crystal; space group; functional; result; experimental value
CuAg6F12; R-3; r²SCAN; "saturation magnetisation μ_0M_s 0.043 T; Fermi-level spin polarization -100 %"; -
KGdB4H16; P21/c; r²SCAN; saturation magnetisation μ_0M_s 0.37 T; -
Pt9Cr2Hf; P4/mmm; r²SCAN; "saturation magnetisation μ_0M_s 0.39 T; Fermi-level spin polarization 44 %"; -
CeAg2NaBr6; R3; r2SCAN+U; saturation magnetisation μ_0M_s 0.038 T; -
Fe2Co; C2/m; r²SCAN; "saturation magnetisation μ_0M_s 2.48 T; Fermi-level spin polarization -27 %"; Fe2Co (phase not stated): saturation magnetisation = 2.43 T (298 K, saturation induction, approximate composition)
VNb2Ge2; P4/mbm; r²SCAN; "saturation magnetisation μ_0M_s 0.13 T; Fermi-level spin polarization 36 %"; -
AlMn; Pnma; r²SCAN; "saturation magnetisation μ_0M_s 1.29 T; Fermi-level spin polarization -28 %"; AlMn (L1_0, P4/mmm): saturation magnetisation = 0.704 T
MoSrF6; P312; r2SCAN+U; saturation magnetisation μ_0M_s 0.17 T; -
IrNi2; Cmcm; r²SCAN; "saturation magnetisation μ_0M_s 0.64 T; Fermi-level spin polarization -37 %"; -
FeSrF6; R-3m; r2SCAN+U; "saturation magnetisation μ_0M_s 0.46 T; Fermi-level spin polarization 100 %"; -
MnLiNa2F6; P21/c; r2SCAN+U; saturation magnetisation μ_0M_s 0.42 T; -
CoC2N4H2; Pnnm; r²SCAN; saturation magnetisation μ_0M_s 0.38 T; -
Ca16Sr7Ba6; Fm-3m; r²SCAN; "saturation magnetisation μ_0M_s 0.005 T; Fermi-level spin polarization -1 %"; -
LaNi3Si; P4mm; r²SCAN; "saturation magnetisation μ_0M_s 0.081 T; Fermi-level spin polarization -8 %"; -
V4Mn3CaO12; C2/m; r2SCAN+U; "saturation magnetisation μ_0M_s 1.09 T; Fermi-level spin polarization 100 %"; -
AuCo4Ti5; P4/mmm; r²SCAN; "saturation magnetisation μ_0M_s 0.37 T; Fermi-level spin polarization 51 %"; -
Mg6CuCaO8; P4/mmm; r2SCAN+U; "saturation magnetisation μ_0M_s 0.073 T; Fermi-level spin polarization -100 %"; -
V2TiLiO6; P1; r2SCAN+U; saturation magnetisation μ_0M_s 0.35 T; -
NpNaKCl6; P-31c; r2SCAN+rVV10; saturation magnetisation μ_0M_s 0.13 T; -
Co2RhPt; I4/mmm; r²SCAN; "saturation magnetisation μ_0M_s 1.25 T; Fermi-level spin polarization -58 %"; -
IrRb3Cs2O6; C2/m; r²SCAN; "saturation magnetisation μ_0M_s 0.095 T; Fermi-level spin polarization 100 %"; -
Al3ZnY4; Imm2; r²SCAN; "saturation magnetisation μ_0M_s 0.067 T; Fermi-level spin polarization 34 %"; -
Pu2Rb2F7; Cmmm; r²SCAN; "saturation magnetisation μ_0M_s 0.59 T; Fermi-level spin polarization 97 %"; -
PuAg2BaCl8; P-1; r2SCAN+rVV10; saturation magnetisation μ_0M_s 0.14 T; -
Ga3Rh8Mn4Ge; R-3m; r²SCAN; "saturation magnetisation μ_0M_s 0.96 T; Fermi-level spin polarization 42 %"; -
CeCs2Br5; Pnma; r2SCAN+U; saturation magnetisation μ_0M_s 0.037 T; -
Al3IrY4; Pmm2; r²SCAN; "saturation magnetisation μ_0M_s 0.027 T; Fermi-level spin polarization 5 %"; -
Ga2AuSr8; Cm; r²SCAN; "saturation magnetisation μ_0M_s 0.019 T; Fermi-level spin polarization 39 %"; -
Mn4BiSb3; Pmm2; r²SCAN; "saturation magnetisation μ_0M_s 0.99 T; Fermi-level spin polarization 5 %"; -
Ni2CrV3P6O24; P1; r2SCAN+U; saturation magnetisation μ_0M_s 0.30 T; -
IrBiRa2O6; Fm-3m; r²SCAN; "saturation magnetisation μ_0M_s 0.15 T; Fermi-level spin polarization -100 %"; -
ScAg2F6; Pnnm; r²SCAN; "saturation magnetisation μ_0M_s 0.080 T; Fermi-level spin polarization -100 %"; -